At the HSE06+D3 level, C$_{7}$H$_{5}$P in No. 7 shows a calculated band gap of 3.80 eV.